First-principles data

hexagonal RbAu4In6 (#187); DFT-r2SCAN; resistivity–mean free path product along the worst axis: 22.5 ×10⁻¹⁶ Ω m²
BaZrO3(100)/Ba2ZnN2(001); r2SCAN+rVV10; W_sep: 2.95 J m⁻²; shortest nearest-neighbour distance across the interface: 2.18 Å; interfacial dipole shift: 2.55 eV
monoclinic Bi7Ti4TaO21 (#5); DFT-r2SCAN; energy above the convex hull: 0.0 meV atom⁻¹; E_coh: 5.37 eV/atom; ρ: 8.35 g/cc; formation energy with SOC: -2.162 eV/atom
tetragonal DyAu2Si2 (#139); DFT-r2SCAN; interband contribution to ε_2 at 3 eV: 18; interband contribution to ε_2 at 5 eV: 7.1